Calculated properties

At the r²SCAN level, Ba4La3F17 (space group P1) shows an energy above the convex hull of 0.0 meV per atom, an E_coh of 5.81 eV/atom and a ρ_calc of 5.45 g/cm³.
At the r2SCAN+rVV10 level, C12H8Br2N4Ni (space group P-1) shows an energy above the convex hull of 276 meV per atom, an E_coh of 5.12 eV/atom and a ρ_calc of 2.17 g/cm³.
According to r2SCAN+rVV10, K3GaSe3 (space group P2_1/c) has an energy above the convex hull of 0.0 meV per atom, an E_coh of 3.25 eV/atom and a ρ_calc of 3.32 g/cm³.
According to r2SCAN+rVV10, RbTlPdBr4 (space group Pmmm) has an energy above the convex hull of 15 meV per atom, an E_coh of 2.96 eV/atom, a ρ_calc of 4.90 g/cm³ and a formation energy with SOC of -0.994 eV/atom.
At the r²SCAN level, DyBi2O4Br (space group P4/mmm) (remark: 4f levels left out) shows an energy above the convex hull of 0.0 meV per atom, a ρ_calc of 8.65 g/cm³ and a formation energy with SOC of -2.097 eV/atom.
At the r²SCAN level, TlAgMg2F6 (space group Fm-3m) shows an energy above the convex hull of 19 meV per atom, an E_coh of 4.27 eV/atom, a ρ_calc of 6.17 g/cm³ and a formation energy with SOC of -2.886 eV/atom.
At the r²SCAN level, FrIF2 (space group R-3m) shows an energy above the convex hull of 0.0 meV per atom, a ρ_calc of 4.62 g/cm³ and a formation energy with SOC of -1.970 eV/atom.
At the r2SCAN+rVV10 level, Hg2Se2Br (space group P-1) shows an energy above the convex hull of 47 meV per atom, an E_coh of 1.99 eV/atom, a ρ_calc of 7.60 g/cm³ and a formation energy with SOC of -0.315 eV/atom.
According to r2SCAN+U+rVV10, K3Cr2Br9 (space group P63/m) has an energy above the convex hull of 0.0 meV per atom and a ρ_calc of 3.77 g/cm³.
Experimentally, GaSe (hexagonal) has a density of 5.03 g/cm³ (300 K). At the r2SCAN+rVV10 level, GaSe (gallium monoselenide) (space group C2/m) shows an energy above the convex hull of 78 meV per atom, an E_coh of 3.47 eV/atom and a ρ_calc of 4.94 g/cm³.
According to r2SCAN+U, SrCuW2O8 (space group P-1) has an energy above the convex hull of 46 meV per atom and a ρ_calc of 6.58 g/cm³.
At the r2SCAN+U level, Fe2PaVO8 (space group I-4m2) shows an energy above the convex hull of 305 meV per atom, a ρ_calc of 6.02 g/cm³ and a formation energy with SOC of -2.249 eV/atom.
At the r²SCAN level, YCuS2 (space group P3m1) shows an energy above the convex hull of 5 meV per atom, an E_coh of 5.08 eV/atom and a ρ_calc of 4.44 g/cm³.
When Sm2HfS5 (Pnma) is measured, the density is 6.45 g/cm³ (orthorhombic). At the r²SCAN level, Sm2HfS5 (space group Pnma) (remark: 4f levels left out) shows an energy above the convex hull of 0.0 meV per atom, a ρ_calc of 6.35 g/cm³ and a formation energy with SOC of -2.190 eV/atom.
According to r2SCAN+rVV10, In3SCl7 (space group P3m1) has an energy above the convex hull of 17 meV per atom, an E_coh of 3.18 eV/atom and a ρ_calc of 3.69 g/cm³.
According to r²SCAN, CeLuCu2O2S2 (space group P4mm) has an energy above the convex hull of 75 meV per atom, an E_coh of 5.64 eV/atom and a ρ_calc of 7.24 g/cm³.
According to r²SCAN, KNiPuS3 (space group Cmcm) has an energy above the convex hull of 4 meV per atom, an E_coh of 4.42 eV/atom, a ρ_calc of 5.14 g/cm³ and a formation energy with SOC of -1.488 eV/atom.
At the r²SCAN level, Na4ScNp3S8 (space group R-3m) shows an energy above the convex hull of 14 meV per atom, an E_coh of 4.75 eV/atom, a ρ_calc of 4.96 g/cm³ and a formation energy with SOC of -1.899 eV/atom.
According to r²SCAN, TlCrP2S7 (space group C2) has an energy above the convex hull of 0.0 meV per atom, an E_coh of 3.54 eV/atom, a ρ_calc of 3.44 g/cm³ and a formation energy with SOC of -0.522 eV/atom.
In experiments on Ba2SiO4 (Pnma), the density is 5.48 g/cm³ (Eu2+-activated phosphor). According to r²SCAN, Ba2SiO4 (dibarium silicate) (space group P2_1/m) has an energy above the convex hull of 74 meV per atom, an E_coh of 6.06 eV/atom and a ρ_calc of 4.90 g/cm³.
At the r2SCAN+U level, Rb2Mn(SO4)F3 (space group P2_1/c) shows an energy above the convex hull of 0.0 meV per atom and a ρ_calc of 3.51 g/cm³.
According to r2SCAN+rVV10, ZrSnSe4 (space group Cmc2_1) has an energy above the convex hull of 49 meV per atom, an E_coh of 4.33 eV/atom, a ρ_calc of 5.48 g/cm³ and a formation energy with SOC of -0.954 eV/atom.
Experimentally, SiP2O7 (P21/c) has a density of 3.046 g/cm³ (AIII, monoclinic, single crystal, X-ray density, X-ray diffraction). According to r²SCAN, SiP2O7 (silicon diphosphate) (space group P2_1/c) has an energy above the convex hull of 63 meV per atom, an E_coh of 5.58 eV/atom and a ρ_calc of 3.56 g/cm³.
According to r²SCAN, Rb2O2H2SeCl4 (space group Cmc21) has an energy above the convex hull of 0.0 meV per atom, an E_coh of 3.12 eV/atom and a ρ_calc of 2.94 g/cm³.